r²SCAN+rVV10 gives AuZn (111) on top of WSi2 (110) a work of separation W_sep of 2.76 J/m², a minimum atom–atom distance between film and substrate of 2.45 Å and a junction contact potential of 0.318 eV.
r²SCAN+rVV10 gives PdCu3 (110) on top of AlGa3N4 (010) [wurtzite (11-20)] (remark: this method failed a lab check: work of separation) a work of separation W_sep of 2.03 J/m².
r²SCAN+rVV10 predicts that Fm-3m LaTe(100) on P63/mmc Ti3SiC2(0001) has a work of separation W_sep of 2.02 J/m², a minimum atom–atom distance between film and substrate of 2.97 Å and a junction contact potential of -2.16 eV.
r²SCAN+rVV10 gives PtO2 (110) on top of Zn3Mo2O9 (10-2) a work of separation W_sep of 1.36 J/m², a minimum atom–atom distance between film and substrate of 1.91 Å and a potential step due to the interface dipole of 0.642 eV.
r²SCAN+rVV10 predicts that hexagonal C (0001) on top of Cu (111), lattice match 2 has a work of separation W_sep of 0.459 J/m², a minimum atom–atom distance between film and substrate of 3.18 Å and a junction contact potential of -0.384 eV.
r²SCAN+rVV10 gives Im-3m Na(110) on P213 PdGa(110) a work of separation W_sep of 1.42 J/m², a minimum atom–atom distance between film and substrate of 2.78 Å and a junction contact potential of -1.88 eV.
r²SCAN+rVV10 predicts that P42/mnm TaO2(100) on I4/mmm TiH2(101) has a work of separation W_sep of 1.52 J/m², a minimum atom–atom distance between film and substrate of 1.85 Å and a junction contact potential of 0.82 eV.
r²SCAN+rVV10 predicts that WC (10-11) on top of Ag2BaS2 (0001) (remark: this method failed a lab check: work of separation) has a work of separation W_sep of 2.10 J/m².